DFT results

| Crystal | Symmetry | Functional | Result |
|---|---|---|---|
| MgS | F-43m | rev-vdW-DF2 | unit cell volume 182.6 Å³; number of formula units Z 4 |
| Be3Mg2Se4Te | Imm2 | r²SCAN | unit cell volume 434.0 Å³; number of atoms in the cell 20 |
| HfCdY2Rb4O8 | Cmce | r2SCAN+rVV10 | volume of the unit cell (Z = 4) 1032 Å³ |
| In3IrRh2Y3 | P-62m | r²SCAN | unit cell volume (Z = 1) 191.2 Å³ |
| MoGe2 | P6222 | r²SCAN | cell volume V (9 atoms) 135.4 Å³ |
| InAl3Sb4 | P3m1 | PBE0 | cell volume 245.0 Å³; number of formula units Z 1 |
| MgZn3Se3Te | Amm2 | PET-OMAD-S (machine-learned potential) | unit cell volume 395.4 Å³; number of formula units Z 2 |
| V2Se5 | I4/mmm | PBEsol | cell volume V (14 atoms) 468.3 Å³ |